{"compound": "Li2FeMoO4", "space_group": "I-4m2, no. 119", "method": "r²SCAN+U", "calculated band gap [eV]": 1.27}
{"compound": "Cd3V2O8 (cadmium orthovanadate)", "space_group": "C2/m, no. 12", "method": "r²SCAN+U", "calculated band gap [eV]": 3.13}
{"compound": "orthorhombic distrontium germanide", "method": "HSE06", "calculated band gap [eV]": 0.81}
{"compound": "Mn6NiBi2", "space_group": "P-62m, no. 189", "system": "-3% biaxial strain in the (10-10) plane, other dimensions held", "method": "rev-vdW-DF2", "calculated band gap [eV]": 0.00}